Calculated properties

tetragonal Ru2Si3, (001) surface plane | r²SCAN+rVV10 (remark: a learned potential puts a cut that couldn't be used 0.54 J/m² lower; the crystal distorts in a learned potential) | surface semilocal electron affinity 4.22 eV | surface semilocal ionisation energy 4.74 eV
ZnTcO3F3 (space group P21), (001) surface | r²SCAN+rVV10 (remark: about 0.9 eV more on a face of like energy) | surface semilocal electron affinity 6.18 eV | surface semilocal ionisation energy 8.85 eV
Ho2MgGeO6 (space group Pmc2_1, #26), (110) surface plane | DFT (r2SCAN) (remark: 4f levels left out) | surface semilocal electron affinity 3.03 eV | surface semilocal ionisation energy 6.30 eV